{"compound": "NiZrP (10-12)", "space_group": "P6_3/mmc, hexagonal", "method": "RPBE", "DFT-RPBE adsorption energy E_ads of N [eV]": -1.59}
{"compound": "PtIr4Rh6 (51-1)", "space_group": "C2/m, monoclinic", "method": "RPBE", "DFT-RPBE adsorption energy E_ads of N [eV]": -0.16, "DFT-RPBE adsorption energy E_ads of O [eV]": 0.61, "RPBE adsorption energy difference E_ads(N) − E_ads(O) [eV]": -0.76}